Calculated properties

crystal, space group, case, method, effective plasma frequency ωp from the DMFT optical spectral weight below 0.5 eV [eV]
MgIrO4, P21/c, -, "r²SCAN+DMFT at 600 K with no U on the anions, paramagnetic, from the conductivity under 0.5 eV", 2.99
Mn2AlB2 MAB phase, Cmmm, "double counting: fixed, bands: r2scan, kelvin: 600, wavelength: 5000", "r²SCAN+DMFT at 600 K with a fixed double counting, paramagnetic, from the conductivity under 0.5 eV", 2.70